Calculated properties

* LaFCl$_{2}$ (space group P6$_{3}$/mmc): r2SCAN+D3(BJ) cell volume V 190.9 Å³, number of atoms in the cell 8, volume per atom 23.86 Å³
* C$_{6}$H$_{8}$As$_{2}$O$_{4}$ (space group P2$_{1}$/c): r2SCAN+D4 unit cell volume 435.9 Å³, number of atoms in the cell 40, volume per atom 10.90 Å³
* Pd$_{3}$MnO$_{6}$ (space group Cmmm): HISS volume of the unit cell 216.5 Å³, number of formula units Z 2, volume per atom 10.83 Å³
* AlCr$_{3}$N (space group Pm$\bar{3}$m): DFT (PBE) unit-cell volume (Z = 1) 56.05 Å³, volume per atom 11.21 Å³